First-principles data

Compound, Space group, Method, Remark, Result
Al3Ga4InAs8, "Pm, monoclinic", PET-OMat-S (machine-learned potential), -, cell volume V 390.3 Å³; number of formula units Z 1
AlAs, "Cmcm, orthorhombic", GFN1-xTB (tight binding), doubtful, cell volume V (8 atoms) 132.5 Å³
IrK2H6, "Fm-3m, cubic", r2SCAN, -, cell volume V 546.5 Å³; number of atoms in the cell 36; volume per atom 15.18 Å³
InCuF6, "R-3, rhombohedral", HSE06+D3, -, cell volume V (hexagonal axes) 300.5 Å³; number of atoms in the cell 24